Calculated properties

PBEsol run on HfNb3Si2C6 (#156) finished: lowest Γ-point phonon frequency excluding acoustic modes (imaginary reported as negative) = 40.00 cm^-1
r2SCAN+rVV10 with HSE06 band edges run on ZrW2 (110)/PbSe (110) (remark: this method failed a lab check: a barrier's change between two metals on one substrate) finished: p-type barrier height = 0.548 eV
rev-vdW-DF2 run on SiBrCl2 (#14) finished: magnetic moment = 0.00 μB per atom
r²SCAN run on La2GeSi3 (#25) finished: shortest Si–Si distance = 2.36 Å, Ge–Si nearest-neighbor distance = 2.46 Å, La–Si nearest-neighbor distance = 3.21 Å, La–Ge nearest-neighbor distance = 3.25 Å